At the PBE+D3(BJ) level, NbO₂ [R3m] shows a volume of the conventional unit cell (hexagonal axes) of 110.4 Å³ and a number of formula units Z of 3. According to MACE-MPA-0+D3(BJ) (machine-learned potential), ZrHfBr₆Cl₂ [P1] has a volume of the conventional unit cell of 310.7 Å³ and a number of formula units Z of 1. According to SG4, B₅P₂AsSb₂ [C2] has a volume of the conventional unit cell (Z = 2) of 281.6 Å³. At the r²SCAN level, VH [I-4m2] shows a volume of the conventional unit cell of 32.96 Å³, a number of formula units Z of 2 and a volume per atom of 8.240 Å³. According to rVV10, C₁₄H₁₄N₄O₄ [P1̄] has a volume of the conventional unit cell of 331.7 Å³ and a number of atoms in the cell of 36. According to r²SCAN+rVV10, VAl₂Te₄ [R3̄m] has a volume of the conventional unit cell (hexagonal axes) of 627.1 Å³ and a number of formula units Z of 3. At the PET-OMAD-S (machine-learned potential) level, CuZnAl4 [I422] shows a volume of the conventional unit cell (12 atoms) of 182.7 Å³. According to HSE, Mg8N4HF3 [R-3m] has a volume of the conventional unit cell (hexagonal axes) of 528.8 Å³, a number of atoms in the cell of 48 and a volume per atom of 11.02 Å³. At the SevenNet-l3i5 (machine-learned potential) level, ThOsSi3 [I4mm] shows a volume of the conventional unit cell (10 atoms) of 181.1 Å³. At the GGA-PBEsol level, C15 ScAl2 [Fd-3m] shows a volume of the conventional unit cell of 426.9 Å³ and a number of formula units Z of 8. At the r²SCAN level, GaPt₂Mg₈ [C2/m] shows a volume of the conventional unit cell (Z = 2) of 418.2 Å³ and a volume per atom of 19.01 Å³. At the LDA level, wurtzite GaP [P6₃mc] shows a volume of the conventional unit cell (Z = 2) of 78.81 Å³ and a volume per atom of 19.70 Å³. According to r²SCAN+SOC, InB₄P₅ [R3m] has a volume of the conventional unit cell (hexagonal axes) of 430.0 Å³, a number of atoms in the cell of 30 and a volume per atom of 14.33 Å³. At the r²SCAN level, PrC₆N₉ [Cmcm] shows a volume of the conventional unit cell (64 atoms) of 946.6 Å³. According to r²SCAN, Ni₆Ge₅ [C2/m] has a volume of the conventional unit cell of 555.7 Å³ and a number of formula units Z of 4. According to r²SCAN, AuSc₃N [C2/c] has a volume of the conventional unit cell of 336.8 Å³ and a number of atoms in the cell of 20. According to PET-OMat (a learned potential that was trained on PBE), at its own relaxed structure and not DFT's, Co₃S₄ [Fd3̄m] has a volume of the conventional unit cell (56 atoms) of 800.8 Å³ and a volume per atom of 14.30 Å³. At the GGA-PBEsol level, BiAuTeSe [R3m] shows a volume of the conventional unit cell (hexagonal axes) of 305.1 Å³ and a number of atoms in the cell of 12. At the r²SCAN level, Fe [Fm3̄m] (remark: doubtful) shows a volume of the conventional unit cell (4 atoms) of 39.67 Å³. According to r²SCANh, CuAgB₂S₄ [I4̄] has a volume of the conventional unit cell of 242.2 Å³ and a number of formula units Z of 2. At the r²SCAN+D4 level, B₂S₂Te₉ [C2] shows a volume of the conventional unit cell of 765.0 Å³, a number of formula units Z of 2 and a volume per atom of 29.42 Å³. According to PET-OMAD-S (machine-learned potential), Mg2C [Fm-3m] has a volume of the conventional unit cell of 160.0 Å³ and a number of atoms in the cell of 12. At the GGA-PBEsol level, SnCu₃ [Pm3̄m] shows a volume of the conventional unit cell of 55.52 Å³ and a number of atoms in the cell of 4. At the HSE level, V₆Mg₄Ca₅O₂₄ [C2] shows a volume of the conventional unit cell of 1015 Å³ and a number of formula units Z of 2.